First-principles data

1. Cu$_3$AgZn$_2$Ge$_2$Se$_8$ [C2, no. 5]: PET-OMat-S (machine-learned potential) unit-cell volume 746.0 Å³, number of formula units Z 2
2. LaEr2Ga [P4/mmm]: r²SCAN unit cell volume (4 atoms) 114.1 Å³
3. VPd$_3$ [P4/mmm, no. 123]: HSE cell volume V (4 atoms) 57.30 Å³
4. Ge$_8$SSe$_7$ [Pm, no. 6]: rev-vdW-DF2 cell volume V (16 atoms) 372.7 Å³, volume per atom 23.29 Å³
5. SnO$_2$ [C222$_1$, no. 20]: PET-OMAD-S (machine-learned potential) unit cell volume 535.4 Å³, number of atoms in the cell 24, volume per atom 22.31 Å³
6. Co2Si3 [P-4c2]: GFN1-xTB (tight binding) (remark: doubtful: it relaxed to a cell whose proportions differ from the given one's by over 8%) unit cell volume (Z = 4) 267.4 Å³
7. Ti3MoN4 [P-6m2]: r²SCAN conventional cell volume 77.93 Å³, number of atoms in the cell 8
8. RbW$_2$O$_6$ [Fd$\bar{3}$m, no. 227]: GGA-PBE volume of the unit cell (Z = 8) 1129 Å³